When p-type transport in Nb2Ir2InSb [I-42d, tetragonal] is calculated with r2SCAN+SOC (remark: The undoped crystal's own electrons and holes change the coefficient by 10 μV/K or more up to 10¹⁸ per cm³ at 600 K and up to 10¹⁹ at 900 K, and the second set's often at heavier doping and lower temperature too. Those values, of which some even have their sign reversed, hang on the gap, and on giving electrons and holes the same relaxation time. HSE06 gives these bands a gap of 1.00 eV), the Seebeck coefficient at 900 K and a carrier concentration of 1e+18 cm⁻³ is -29 μV/K, the Seebeck coefficient at 900 K and a carrier concentration of 1e+19 cm⁻³ is 340 μV/K, the Seebeck coefficient at 900 K and a carrier concentration of 1e+20 cm⁻³ is 270 μV/K and the Seebeck coefficient at 900 K and a carrier concentration of 1e+21 cm⁻³ is 138 μV/K.
When conduction-band electrons in YNb3S6 [P63/mcm, hexagonal] is calculated with r2SCAN+SOC (remark: The undoped crystal's own electrons and holes change the coefficient by 10 μV/K or more up to 10¹⁸ per cm³ at 600 K and up to 10¹⁹ at 900 K, and the second set's often at heavier doping and lower temperature too. Those values hang on the gap, and on giving electrons and holes the same relaxation time. r2SCAN usually makes a gap too narrow. HSE06 gives these bands a gap of 0.85 eV), the Seebeck coefficient at 900 K and a carrier concentration of 1e+19 cm⁻³ is -329 μV/K and the Seebeck coefficient at 900 K and a carrier concentration of 1e+20 cm⁻³ is -246 μV/K.
When p-type transport in C2H2BrN3Zn [P21/c, monoclinic] is calculated with r2SCAN+SOC (remark: The holes are so heavy that they may hop rather than move in bands, which the calculation assumes), the Seebeck coefficient at 900 K and a carrier concentration of 1e+18 cm⁻³ is 824 μV/K, the Seebeck coefficient at 900 K and a carrier concentration of 1e+19 cm⁻³ is 626 μV/K, the Seebeck coefficient at 900 K and a carrier concentration of 1e+20 cm⁻³ is 427 μV/K and the Seebeck coefficient at 900 K and a carrier concentration of 1e+21 cm⁻³ is 227 μV/K.
When conduction-band electrons in lutetium orthosilicate (Lu2SiO5) [P21/c, monoclinic] is calculated with HSE06+SOC, the Seebeck coefficient at 900 K and a carrier concentration of 1e+18 cm⁻³ is -536 μV/K, the Seebeck coefficient at 900 K and a carrier concentration of 1e+19 cm⁻³ is -339 μV/K and the Seebeck coefficient at 900 K and a carrier concentration of 1e+20 cm⁻³ is -156 μV/K.
We ran r2SCAN+SOC on p-type transport in strontium hexaboride (SrB6) [Pm-3m, cubic] (remark: The undoped crystal's own electrons and holes change the coefficient by 10 μV/K or more up to 10¹⁹ per cm³ at 300 K, up to 10²⁰ at 600 K and up to 10²⁰ at 900 K, and the second set's often at heavier doping and lower temperature too. Those values hang on the gap, and on giving electrons and holes the same relaxation time. r2SCAN usually makes a gap too narrow. HSE06 gives these bands a gap of 0.41 eV) and found that its Seebeck coefficient at 900 K and a carrier concentration of 1e+18 cm⁻³ is 7 μV/K, its Seebeck coefficient at 900 K and a carrier concentration of 1e+19 cm⁻³ is 19 μV/K, its Seebeck coefficient at 900 K and a carrier concentration of 1e+20 cm⁻³ is 110 μV/K and its Seebeck coefficient at 900 K and a carrier concentration of 1e+21 cm⁻³ is 104 μV/K.
When conduction-band electrons in ordered ZnGe0.5Si0.5As2 [I-4, tetragonal] is calculated with r2SCAN+SOC (remark: The undoped crystal's own electrons and holes change the coefficient by 10 μV/K or more up to 10¹⁸ per cm³ at 900 K, and the second set's often at heavier doping and lower temperature too. Those values hang on the gap, and on giving electrons and holes the same relaxation time. r2SCAN usually makes a gap too narrow. HSE06 gives these bands a gap of 1.34 eV), the Seebeck coefficient at 900 K and a carrier concentration of 1e+18 cm⁻³ is -535 μV/K, the Seebeck coefficient at 900 K and a carrier concentration of 1e+19 cm⁻³ is -358 μV/K, the Seebeck coefficient at 900 K and a carrier concentration of 1e+20 cm⁻³ is -194 μV/K and the Seebeck coefficient at 900 K and a carrier concentration of 1e+21 cm⁻³ is -95 μV/K.